Simulation summary

Compound  Space group  Functional  Result
Cr-Pt-Al compound Cr₃Pt₁₂Al  P4/mmm, tetragonal  DFT (r2SCAN)  total DOS at the Fermi energy calculated with SOC 1.15 per eV per atom; E_coh with spin-orbit coupling 5.15 eV/atom
Y-Cu-Sn compound Y₄CuSn₈  Pmm2, orthorhombic  DFT (r2SCAN)  total DOS at the Fermi energy calculated with SOC 0.37 per eV per atom
Ag-In-Bi compound AgInBi  Immm, orthorhombic  r2SCAN+rVV10  total DOS at the Fermi energy calculated with SOC 0.41 per eV per atom
Cu₂HgSnSe₂S₂  Fmm2, orthorhombic  DFT (r2SCAN)  total DOS at the Fermi energy calculated with SOC 0.013 per eV per atom
Ni-Sn compound Ni₇Sn₃  C2/m, monoclinic  DFT (r2SCAN)  total DOS at the Fermi energy calculated with SOC 0.52 per eV per atom
Hf-Ta-Cr compound HfTa₃Cr₈  P3m1, trigonal  DFT (r2SCAN)  total DOS at the Fermi energy calculated with SOC 0.65 per eV per atom; E_coh with spin-orbit coupling 4.63 eV/atom
barium gold antimonide BaAu₂Sb₂  P2₁/m, monoclinic  r2SCAN+rVV10  total DOS at the Fermi energy calculated with SOC 0.37 per eV per atom
Au-Zn-In compound AuZnIn₂  Amm2, orthorhombic  DFT (r2SCAN)  total DOS at the Fermi energy calculated with SOC 0.30 per eV per atom